DFT results

At the r2SCAN+rVV10 with HSE06 band edges level, a lithium atom occupying a magnesium lattice site (LiMg) in tetragonal silver magnesium aluminum selenide AgMg$_2$AlSe$_4$ in I$\bar{4}$2m (in the growth that favours it most) (remark: further charges may be stable) shows a charge-state 0 formation energy (E$_F$ at the VB maximum) of 0.99 eV and a charge-state -1 formation energy (E$_F$ at the VB maximum) of 1.66 eV.
According to r²SCAN, trigonal NiRhBi$_2$ intermetallic in P$\bar{3}$m1 has an elastic constant C$_{11}$ of 155 GPa, an elastic constant C$_{12}$ of 87.3 GPa, an elastic constant C$_{13}$ of 87.2 GPa, an elastic constant C$_{33}$ of 178 GPa, an elastic constant C$_{44}$ of 54.7 GPa and an elastic constant C$_{14}$ of 8.0 GPa.